{"formula": "orthorhombic BrI2Li3", "sg": "Imm2", "xc": "DFT-PBEsol", "mean atomic volume [Å³/atom]": 29.2}
{"formula": "tetragonal GaIn3N4", "sg": "I-42m", "xc": "r2SCAN+rVV10", "mean atomic volume [Å³/atom]": 14.3}
{"formula": "tetragonal Al2LaPdPt", "sg": "P4/nmm", "xc": "DFT-r2SCAN", "mean atomic volume [Å³/atom]": 19.6}
{"formula": "tetragonal La2NSb", "sg": "P4/nmm", "xc": "r2SCAN+rVV10", "mean atomic volume [Å³/atom]": 26.8}